DFT results

compound	symmetry	method	energy above hull [meV/atom]	cohesive energy [eV/atom]	states at Fermi level [per eV per atom]	unenhanced Sommerfeld coefficient [mJ/(mol K²)]	density [g/cm³]	formation energy with spin-orbit coupling [eV/atom]
Pd9Zn2Sb	#123	r²SCAN	55	3.88	0.83	23.6	11.09	-0.339
Ba2Au3Sn4Ge	#115	r²SCAN	13	3.71	0.44	10.5	8.85	-0.588